DFT results

We ran LAK on cubic calcium zirconium trioxide [#221] and found that its volume of the conventional unit cell is 70.85 Å³ and its number of formula units Z is 1.
We ran r2SCAN+rVV10 on Ti6PdAl [#200] and found that its unit cell volume is 129.9 Å³ and its number of atoms in the cell is 8.
We ran r2SCAN0 on AlB2-type LuB2 [P6/mmm] and found that its volume of the conventional unit cell is 33.57 Å³ and its number of formula units Z is 1.
We ran r2SCAN+rVV10 on MgZn2P2 [#137] and found that its conventional cell volume is 193.8 Å³, its number of formula units Z is 2 and its volume per atom is 19.38 Å³.
We ran r²SCAN on MgMnO2 [P4/mmm] (remark: not the ground state) and found that its unit-cell volume (4 atoms) is 40.99 Å³.
When Ti4Au5C3 [#164] is calculated with r²SCAN, the unit cell volume (12 atoms) is 167.9 Å³.
When In (indium metal) [#139] is calculated with PBEsol, the unit cell volume is 51.24 Å³ and the number of atoms in the cell is 2.
When MgFe6In6 [#191] is calculated with PBE, the unit cell volume is 224.9 Å³ and the number of formula units Z is 1.
We ran r²SCAN on Sr2TeO5 [Pnma] and found that its cell volume V (32 atoms) is 474.2 Å³.
When BaCuSeF [#129] is calculated with r2SCAN+rVV10, the unit cell volume is 160.4 Å³ and the number of atoms in the cell is 8.
When Rb6Au2Se [Immm] is calculated with r2SCAN+rVV10, the cell volume (Z = 2) is 804.4 Å³.
We ran r2SCAN+D3(BJ) on InGaO3 [#155] and found that its conventional cell volume (hexagonal axes) is 331.8 Å³ and its number of atoms in the cell is 30.
We ran LDA on ordered Sn0.5Ge0.5Te [#8] and found that its unit cell volume (16 atoms) is 454.7 Å³ and its volume per atom is 28.42 Å³.
When SrCaCl4 [#166] is calculated with PBE, the volume of the conventional unit cell (hexagonal axes) is 491.2 Å³, the number of formula units Z is 3 and the volume per atom is 27.29 Å³.
We ran r²SCAN on Cs2BaSrCl6 [Fm-3m] and found that its conventional cell volume is 1581 Å³, its number of formula units Z is 4 and its volume per atom is 39.52 Å³.
When SnGeSi2O8 [P2/m] is calculated with PET-OMAD-S (machine-learned potential), the cell volume V is 111.1 Å³, the number of formula units Z is 1 and the volume per atom is 9.259 Å³.
When Ge3Si [P3m1] is calculated with GFN1-xTB (tight binding), the volume of the conventional unit cell is 94.91 Å³ and the number of formula units Z is 1.
We ran r²SCAN on α-Ti [P63/mmc] and found that its conventional cell volume is 34.61 Å³, its number of atoms in the cell is 2 and its volume per atom is 17.30 Å³.
We ran PBEsol on Tc2AlSi2 [I4/mmm] and found that its cell volume (10 atoms) is 131.2 Å³ and its volume per atom is 13.12 Å³.
When Al3B2As5 [#44] is calculated with r²SCAN, the cell volume V is 379.0 Å³, the number of atoms in the cell is 20 and the volume per atom is 18.95 Å³.
When TiNbAl2 [#123] is calculated with MS1, the conventional cell volume (4 atoms) is 65.41 Å³ and the volume per atom is 16.35 Å³.
We ran r²SCAN on Y2ScRh [#44] and found that its conventional cell volume (Z = 2) is 195.5 Å³ and its volume per atom is 24.44 Å³.
We ran PET-OMAD-S (machine-learned potential) on InGa2As3 [Cmc21] and found that its conventional cell volume (24 atoms) is 587.6 Å³.
When Hf2RhAu3 [#99] is calculated with r²SCAN, the volume of the conventional unit cell is 106.6 Å³ and the number of atoms in the cell is 6.